Calculated properties

a learned potential, quasi-harmonic to first order, on a structure that the potential relaxed and DFT didn't predicts that Pd3Ga in I4/mcm has an αL (directional avg., 300 K, ML potential) of 11.5 ppm/K, a mean αL (ML potential, 300–1000 K) of 11.9 ppm/K, a MLIP-predicted mode-averaged Gruneisen parameter at T = 300 K of 2.20, a (∂P/∂T)_V at 300 K from a machine-learned interatomic potential of 6.03 MPa/K, an αa(300 K) from a machine-learned interatomic potential of 13.1 ppm/K and a coefficient of thermal expansion in the b direction at 300 K calculated with a machine learning interatomic potential of 13.1 ppm/K.

a learned potential, quasi-harmonic to first order, on a structure that the potential relaxed and DFT didn't gives Er2NiGe6 in Amm2 an αL (directional avg., 300 K, ML potential) of 13.5 ppm/K, a MLIP-predicted mode-averaged Gruneisen parameter at T = 300 K of 1.74, a (∂P/∂T)_V at 300 K from a machine-learned interatomic potential of 3.69 MPa/K, an αa(300 K) from a machine-learned interatomic potential of 18.8 ppm/K, a coefficient of thermal expansion in the b direction at 300 K calculated with a machine learning interatomic potential of 14.7 ppm/K and an axial thermal expansivity (1/c)(dc/dT) at 300 K from an ML potential of 6.8 ppm/K.

a learned potential, quasi-harmonic to first order, on a structure that the potential relaxed and DFT didn't gives BaPt4Sb12 in Im-3 an αL (directional avg., 300 K, ML potential) of 7.4 ppm/K, a mean αL (ML potential, 300–1000 K) of 7.6 ppm/K, a MLIP-predicted mode-averaged Gruneisen parameter at T = 300 K of 1.20, a (∂P/∂T)_V at 300 K from a machine-learned interatomic potential of 1.92 MPa/K, an αa(300 K) from a machine-learned interatomic potential of 7.4 ppm/K and a coefficient of thermal expansion in the b direction at 300 K calculated with a machine learning interatomic potential of 7.4 ppm/K.

a learned potential, quasi-harmonic to first order, on a structure that the potential relaxed and DFT didn't predicts that Zr3IrTe3 in P63/m has an αL (directional avg., 300 K, ML potential) of 6.5 ppm/K, a mean αL (ML potential, 300–1000 K) of 6.7 ppm/K, a MLIP-predicted mode-averaged Gruneisen parameter at T = 300 K of 0.64, a (∂P/∂T)_V at 300 K from a machine-learned interatomic potential of 0.89 MPa/K, an αa(300 K) from a machine-learned interatomic potential of 2.3 ppm/K and a coefficient of thermal expansion in the b direction at 300 K calculated with a machine learning interatomic potential of 2.3 ppm/K.